DFT results

Task: estimate the r2SCAN result for hexagonal Hf2N2Se (P63/mmc, hexagonal).
Answer: distance between the nearest hafnium and nitrogen atoms 2.13 Å and distance between the nearest hafnium and selenium atoms 2.89 Å

Task: estimate the r2SCAN+U+rVV10 result for rhombohedral MnTl3Li3Cl8 (R-3m, rhombohedral).
Answer: distance between the nearest manganese and chlorine atoms 2.56 Å, distance between the nearest lithium and chlorine atoms 2.57 Å and distance between the nearest thallium and chlorine atoms 3.14 Å

Q: What does r2SCAN give for Ba2MgSn7 (P-4m2)?
A: The shortest Sn–Sn bond length is 2.99 Å, the distance between the nearest magnesium and tin atoms is 3.01 Å and the distance between the nearest barium and tin atoms is 3.92 Å.

Task: estimate the r2SCAN+rVV10 result for orthorhombic N4I (Pna21, orthorhombic).
Answer: shortest N–N bond length 1.09 Å and shortest I–I bond length 2.92 Å

Task: estimate the r2SCAN+rVV10 result for orthorhombic CdAgRbS2 (Cmme, orthorhombic).
Answer: distance between the nearest silver and sulfur atoms 2.36 Å, distance between the nearest cadmium and sulfur atoms 2.59 Å and distance between the nearest rubidium and sulfur atoms 3.41 Å

Task: estimate the r2SCAN+rVV10 result for tetragonal SnCa4Te5 (I4/mmm, tetragonal).
Answer: distance between the nearest calcium and tellurium atoms 3.17 Å and distance between the nearest tin and tellurium atoms 3.17 Å

Q: What does r2SCAN give for YPd2Zn (Pmmn)?
A: The distance between the nearest palladium and zinc atoms is 2.62 Å and the distance between the nearest yttrium and palladium atoms is 2.93 Å.

Q: What does r2SCAN+U give for monoclinic CrLi4GeO6 (C2, monoclinic)?
A: The distance between the nearest chromium and oxygen atoms is 1.85 Å, the distance between the nearest germanium and oxygen atoms is 1.88 Å and the distance between the nearest lithium and oxygen atoms is 2.01 Å.